Compound  Space group  Functional  Remark  net magnetic moment μ [μ_B/atom]
antimony trioxide  #137  r2SCAN  -  0.00
HgCd  #191  r2SCAN  -  0.00
SnGeS2  #14  r2SCAN+rVV10  -  0.00
Tc3Al  #123  r2SCAN  -  0.00
MnGe3Te4  #156  r2SCAN+rVV10  -  0.00
NaPrPtSn  #216  r2SCAN  4f moments left out  0.00
Hg2As3Cl  C2/c  r2SCAN+rVV10  -  0.00
Ac2AsTe  #166  PBEsol  -  0.00
cadmium hydroxybromide  #186  r2SCAN+rVV10  -  0.00
RbVO2  #122  r2SCAN  -  0.50
KNa5H5F  #12  r2SCAN+rVV10  -  0.00
Cu6P2S  I4/mmm  r2SCAN  -  0.00
ZrMn2FeIr4  #139  r2SCAN  -  0.55
zirconium disulfide  #186  PBE  -  0.00
LuOsB4  Pbam  r2SCAN  -  0.00
La2RuIn  #123  PBE  -  0.00
LaInTe2  R-3m  r2SCAN+rVV10  -  0.00
AgCdI3  #9  PBEsol  -  0.00
AgBe3AlS5  #156  r2SCAN  -  0.00
CsLiMnTe2  #119  r2SCAN+rVV10  -  0.00
Ni3Fe2Te2O12  R3  r2SCAN  -  0.42
CdGa4Sb4Te  #8  r2SCAN+rVV10  -  0.00
Hg  Pm-3m  r2SCAN  -  0.00
SnICl  #11  rev-vdW-DF2  -  0.00